Simulation summary

With MACE-MPA-0 (machine-learned potential), we obtain for Ca<sub>2</sub>Au<sub>4</sub>GaGe<sub>3</sub> (space group P-4m2) a shear modulus (VRH average) of 16.16 GPa, a Young's modulus (Voigt–Reuss–Hill average) of 45.02 GPa, an elastic tensor component C<sub>11</sub> of 93.84 GPa, an elastic tensor component C<sub>12</sub> of 42.80 GPa, an elastic tensor component C<sub>13</sub> of 67.76 GPa and an elastic tensor component C<sub>33</sub> of 101.2 GPa.

With r²SCAN+U, we obtain for NaPbMoF<sub>6</sub> (space group P-31c) a Curie temperature (Tc) of 1.3 K, a mean-field transition temperature T<sub>MF</sub> of 1.6 K, a paramagnetic Curie–Weiss temperature of 1.6 K, a magnon band width of 0.37 meV, a spin-wave exchange stiffness D of 2.0 meV Å² and an exchange stiffness of 0.02 pJ/m.

Calculations on ZnGa<sub>2</sub>Po<sub>4</sub> (space group I-42m) with PET-MAD-S 1.6 (machine-learned potential) yield an elastic tensor component C<sub>44</sub> of 23.23 GPa, a Poisson's ratio (Voigt–Reuss–Hill average) of 0.270, a longitudinal wave velocity of the polycrystalline aggregate of 2.740 km/s, a shear sound speed (polycrystalline) of 1.539 km/s and a Θ<sub>D</sub> (elastic) of 159.1 K.

With DFT (r2SCAN), we obtain for Ca<sub>4</sub>HfAs<sub>4</sub> (space group C2/m) a density ρ of 4.51 g cm⁻³, an E<sub>hull</sub> (compound itself excluded from the hull) of 87 meV per atom and an energy of cohesion of 4.19 eV/atom.

Calculations on cubic antiperovskite Ca<sub>3</sub>SiO with hybrid DFT (HSE06) yield an electronic part of the relative permittivity (ε<sub>el</sub>) of 12.6, a real part of the refractive index of 3.55, a n<sub>max</sub> − n<sub>min</sub> of 0.000, a below-gap reflectance of 0.314 and an electronic polarizability α<sub>e</sub> of 19.6 Å³ per formula unit.

Calculations on Rb<sub>4</sub>La<sub>3</sub>AcTe<sub>8</sub> (space group R-3m) with r²SCAN+rVV10 yield a calculated SOC-corrected band gap of 1.72 eV.

With r²SCAN+rVV10, we obtain for BaPbSiS4 (space group P21/m) a per-atom electron population of the occupied S(3p) states of 4.9 and an occupied S 3p band centre relative to the VBM of -1.85 eV.

Calculations on ErFe2Ge2 (space group I4/mmm) with DFT (r2SCAN) yield a product of resistivity and electron mean free path along the least favourable axis of 20.5 ×10⁻¹⁶ Ω m² and a transport spin polarization of 65 %.